Calculated properties

Rb2KRhF6 [I4/m] was studied in DFT (r2SCAN), where its E_above_hull equals 0.0 meV per atom, its cohesion energy equals 3.94 eV/atom and its mass per unit volume equals 4.04 g/cm^3. As measured, Rb2KRhF6 (elpasolite, Fm-3m) has a density of 4.01 g/cm³ (powder).